Computed values

inverse Heusler Fe$_2$CoSi [F$\bar{4}$3m], biaxial ε$_∥$ = +1.5%, (001) plane
functional: PET-OMat-S (machine-learned potential)
elastic strain energy: 4.264 meV atom⁻¹
avg. in-plane stress (+ = tension): 4.098 GPa

Sr$_2$Rh$_2$Sn [Fdd2]
functional: r2SCAN meta-GGA
imaginary part of the interband dielectric function at 0.5 eV: 47
imaginary part of the interband dielectric function at 0.75 eV: 37
imaginary part of the interband dielectric function at 1 eV: 22
imaginary part of the interband dielectric function at 1.25 eV: 20
imaginary part of the interband dielectric function at 1.5 eV: 23
imaginary part of the interband dielectric function at 2 eV: 15

NH$_4$AgBr$_3$ [P$\bar{4}$m2]
functional: r2SCAN meta-GGA
reflectance (λ = 450 nm): 0.0 %
reflectance (λ = 550 nm): 15 %
reflectance (λ = 633 nm): 28 %
reflectance (λ = 650 nm): 29 %

AlRhTiO$_5$ [P2/c], treated as non-magnetic
functional: r²SCAN+U
density ρ: 5.46 g cm⁻³

Na$_3$Sn [I4/mmm]
functional: r2SCAN meta-GGA
formation energy: -0.2 eV/atom

InAsS [C2/m], in the unit cell of InSbS
functional: r²SCAN+D3(BJ)
shear modulus (VRH average): 8.68 GPa
aggregate Young's modulus Y (VRH): 19.85 GPa
ν (Hill average): 0.143

HgZnSSe [R3m], biaxial ε$_∥$ = -1%, (0001) plane
functional: Stillinger-Weber (force field)
wavenumber of the lowest-lying optical phonon at the Brillouin zone centre (negative if imaginary): 40.64 cm-1

Ca$_2$TaPt$_4$Si$_3$ [P$\bar{4}$m2]
functional: rev-vdW-DF2
volume: 18 Å^3/atom

amorphous B2Hf2O7 on 4H-SiC
functional: r2SCAN meta-GGA
remark: a learned potential made the glass
gate dielectric density: 5.60 g cm⁻³
optical permittivity of the dielectric: 3.05

GaPOS$_3$ [P1]
functional: r2SCAN meta-GGA
hole effective mass at 9° from [01$\bar{1}$]: 1.2 mₑ
hole effective mass at 16° from [111]: 1.8 mₑ
hole effective mass at 19° from the a axis: 4.1 mₑ

Sr5Nb5O17 [Pnnm]
functional: r2SCAN meta-GGA
single-crystal elastic constant C11: 224 GPa
single-crystal elastic constant C12: 50.4 GPa
single-crystal elastic constant C13: 117 GPa
single-crystal elastic constant C22: 141 GPa
single-crystal elastic constant C23: 68.1 GPa
single-crystal elastic constant C33: 318 GPa

C4H10NO5P [P-1]
functional: r²SCAN+rVV10 shifted to the HSE06 gap
energy at which direct absorption first reaches 1 per micrometre: 7.81 eV
calculated absorption onset energy minus bandgap: 0.02 eV
energy at which direct absorption first reaches 10 per micrometre: 7.83 eV
direct optical absorption coefficient α at λ = 589 nm: 0.00 per μm
photovoltaic efficiency limit of a 0.5 μm film from direct optical transitions: 0.0 %